First-principles data

At the PET-MAD, harmonic, on a structure that the potential relaxed and DFT didn't level, orthorhombic calcium gallium antimonide (CaGaSb$_{2}$) in Pmc2$_{1}$, no. 26 shows a lowest optical phonon at Γ (negative if imaginary) by a learned potential of 17 cm⁻¹, a highest phonon at Γ without the LO shift by a learned potential of 234 cm⁻¹, a lowest phonon among the waves that double the cell (negative if imaginary) by a learned potential of 9 cm⁻¹, a most imaginary phonon (negative, or 0 if there is none) by a learned potential of 0 cm⁻¹, a top of the phonon spectrum by a learned potential of 234 cm⁻¹ and a mean phonon frequency by a learned potential of 129 cm⁻¹.

At the PET-OMat, harmonic, on a structure that the potential relaxed and DFT didn't level, orthorhombic zirconium titanium nickel arsenide (ZrTi$_{2}$Ni$_{3}$As) in Pmm2, no. 25 shows a lowest optical phonon at Γ (negative if imaginary) by a learned potential of 66 cm⁻¹, a highest phonon at Γ without the LO shift by a learned potential of 330 cm⁻¹, a lowest phonon among the waves that double the cell (negative if imaginary) by a learned potential of 30 cm⁻¹, a most imaginary phonon (negative, or 0 if there is none) by a learned potential of 0 cm⁻¹, a top of the phonon spectrum by a learned potential of 330 cm⁻¹ and a mean phonon frequency by a learned potential of 185 cm⁻¹.

According to PET-MAD, harmonic, on a structure that the potential relaxed and DFT didn't, orthorhombic InSrNO$_{4}$ in Cmcm, no. 63 has a lowest optical phonon at Γ (negative if imaginary) by a learned potential of -25 cm⁻¹, a highest phonon at Γ without the LO shift by a learned potential of 1382 cm⁻¹, a lowest phonon among the waves that double the cell (negative if imaginary) by a learned potential of -24 cm⁻¹, a most imaginary phonon (negative, or 0 if there is none) by a learned potential of -25 cm⁻¹ and a top of the phonon spectrum by a learned potential of 1392 cm⁻¹.

At the PET-OMat, harmonic, on a structure that the potential relaxed and DFT didn't level, Ti2CrSn4 in Pbcm shows a lowest optical phonon at Γ (negative if imaginary) by a learned potential of -18 cm⁻¹, a highest phonon at Γ without the LO shift by a learned potential of 267 cm⁻¹, a lowest phonon among the waves that double the cell (negative if imaginary) by a learned potential of -18 cm⁻¹, a most imaginary phonon (negative, or 0 if there is none) by a learned potential of -18 cm⁻¹ and a top of the phonon spectrum by a learned potential of 267 cm⁻¹.